DFT results

crystal & space group & case & method & constant-relaxation-time thermoelectric power for 10²⁰ electrons/cm³ at 300 K [μV K⁻¹] & CRTA Seebeck coefficient α at a p-type carrier density of 10²⁰ cm⁻³ and 300 K [μV K⁻¹] \\
\hline
hexagonal SrAgP & P6$_3$/mmc & temperature: 300, doping: 20 & a constant relaxation time in r2SCAN with spin-orbit coupling & -244 & 61 \\